{"formula": "Y₃Pd₄Zn₇", "sg": "C2/m, No. 12", "xc": "r2SCAN", "interband part of Im ε(ω) at a photon energy of 3 eV": 7.6, "interband part of Im ε(ω) at a photon energy of 5 eV": 5.4}
{"formula": "Ta₂PtAl₃", "sg": "R3̄m, No. 166", "xc": "r2SCAN", "interband part of Im ε(ω) at a photon energy of 0.5 eV": 39, "interband part of Im ε(ω) at a photon energy of 0.75 eV": 25, "interband part of Im ε(ω) at a photon energy of 1 eV": 27, "interband part of Im ε(ω) at a photon energy of 1.25 eV": 28, "interband part of Im ε(ω) at a photon energy of 1.5 eV": 31, "interband part of Im ε(ω) at a photon energy of 2 eV": 22}
{"formula": "Hf₃Zr₂Sn", "sg": "Cmmm, No. 65", "xc": "r2SCAN", "interband part of Im ε(ω) at a photon energy of 3 eV": 17, "interband part of Im ε(ω) at a photon energy of 5 eV": 9.6}
{"formula": "Sc₂Ni₃P₄", "sg": "P4̄m2, No. 115", "xc": "r2SCAN", "interband part of Im ε(ω) at a photon energy of 0.5 eV": 26, "interband part of Im ε(ω) at a photon energy of 0.75 eV": 30, "interband part of Im ε(ω) at a photon energy of 1 eV": 35, "interband part of Im ε(ω) at a photon energy of 1.25 eV": 26, "interband part of Im ε(ω) at a photon energy of 1.5 eV": 20, "interband part of Im ε(ω) at a photon energy of 2 eV": 17}
{"formula": "Ti₅Nb₅Ge₆", "sg": "Amm2, No. 38", "xc": "r2SCAN", "interband part of Im ε(ω) at a photon energy of 0.5 eV": 75, "interband part of Im ε(ω) at a photon energy of 0.75 eV": 40, "interband part of Im ε(ω) at a photon energy of 1 eV": 31, "interband part of Im ε(ω) at a photon energy of 1.25 eV": 27, "interband part of Im ε(ω) at a photon energy of 1.5 eV": 24, "interband part of Im ε(ω) at a photon energy of 2 eV": 23}
{"formula": "MgPd₉In₂", "sg": "P4/mmm, No. 123", "xc": "r2SCAN", "interband part of Im ε(ω) at a photon energy of 3 eV": 9.4, "interband part of Im ε(ω) at a photon energy of 5 eV": 5.0}
{"formula": "Ti₄NbB₆", "sg": "Cmmm, No. 65", "xc": "r2SCAN", "interband part of Im ε(ω) at a photon energy of 3 eV": 16, "interband part of Im ε(ω) at a photon energy of 5 eV": 8.9}
{"formula": "ScHf2Pd4Ge4", "sg": "Immm", "xc": "r2SCAN", "interband part of Im ε(ω) at a photon energy of 3 eV": 16, "interband part of Im ε(ω) at a photon energy of 5 eV": 9.0}